Computed values

Formula  Symmetry  System  Functional  Remark  Seebeck coefficient at 900 K and a carrier concentration of 1e+18 cm⁻³ [μV K⁻¹]  Seebeck coefficient at 900 K and a carrier concentration of 1e+19 cm⁻³ [μV K⁻¹]  Seebeck coefficient at 900 K and a carrier concentration of 1e+20 cm⁻³ [μV K⁻¹]  Seebeck coefficient at 900 K and a carrier concentration of 1e+21 cm⁻³ [μV K⁻¹]
orthorhombic Ca2ZnBi2  Cmc2_1, orthorhombic  mobile electrons  r2SCAN+SOC  The undoped crystal's own electrons and holes change the coefficient by 10 μV/K or more up to 10²⁰ per cm³ at 300 K, up to 10²⁰ at 600 K and up to 10²⁰ at 900 K, and the second set's often at heavier doping and lower temperature too. Those values hang on the overlap, and on giving electrons and holes the same relaxation time. r2SCAN can close a real gap. HSE06 gives these bands no gap  -22  -29  -79  -67
monoclinic BaAg2SiTe3S  Cm, monoclinic  valence-band holes  r2SCAN+SOC  The undoped crystal's own electrons and holes change the coefficient by 10 μV/K or more up to 10¹⁸ per cm³ at 900 K, and the second set's often at heavier doping and lower temperature too. Those values hang on the gap, and on giving electrons and holes the same relaxation time. r2SCAN usually makes a gap too narrow. HSE06 gives these bands a gap of 1.28 eV  491  352  179  87